Computed values

Task: estimate the HSE06 hybrid DFT result for ScBa2Si2O7Br (P4bm, tetragonal).
Answer: unit cell volume (26 atoms) 420.7 Å³ and volume per atom 16.18 Å³

Q: What does DFT-LDA give for In3AlGa4P8 (R3m, rhombohedral)?
A: The unit cell volume (hexagonal axes) is 1033 Å³, the number of formula units Z is 3 and the volume per atom is 21.53 Å³.

Q: What does r²SCANh give for HgSO4 (C2, monoclinic)?
A: The volume of the conventional unit cell (Z = 2) is 186.4 Å³.

Q: What does GFN1-xTB (tight binding) give for Sn3Ge12Si (R3m)?
A: The volume of the unit cell (hexagonal axes) is 1230 Å³ and the number of formula units Z is 3.

Q: What does r2SCAN meta-GGA give for HfZrC2 (R-3m, rhombohedral)?
A: The cell volume V (hexagonal axes) is 153.3 Å³ and the number of formula units Z is 3.

Q: What does r2SCAN meta-GGA give for CoKN (P42/mmc, tetragonal)?
A: The volume of the unit cell is 114.2 Å³ and the number of atoms in the cell is 6.

Task: estimate the r2SCAN meta-GGA result for ZrCoSi (Pnma).
Answer: volume of the unit cell (Z = 4) 177.2 Å³ and volume per atom 14.77 Å³

Task: estimate the MACE-MPA-0 (machine-learned potential) result for ordered LaSb0.2P0.8 (Immm, orthorhombic).
Answer: cell volume (20 atoms) 583.1 Å³